[r²SCAN shifted to the HSE06 gap] orthorhombic CaSc2S4 [Pnma]: theoretical optical absorption onset relative to Eg = 0.50 eV, threshold energy for direct absorption of 10 per micrometer = 3.37 eV, direct contribution to the absorption coefficient at 589 nm = 0.00 per μm, ideal solar conversion efficiency of a 0.5 micron thick PV cell without phonon-assisted absorption = 6.7 %
[r²SCAN shifted to the HSE06 gap] AgGaO2 [Pna21]: theoretical optical absorption onset relative to Eg = 0.11 eV, threshold energy for direct absorption of 10 per micrometer = 3.75 eV, direct contribution to the absorption coefficient at 589 nm = 2.8 per μm, ideal solar conversion efficiency of a 0.5 micron thick PV cell without phonon-assisted absorption = 21.7 %